Simulation summary

Crystal	Symmetry	Functional	Largest Pockels coefficient [pm/V]	Largest n3r [pm/V]	Largest n3r over the permittivity along the field [pm/V]
ZnGaAlSe4	I-4	r²SCAN	2.66	41.0	4.48
Ga5P3Se3	Pmm2	r²SCAN	3.03	70.8	6.31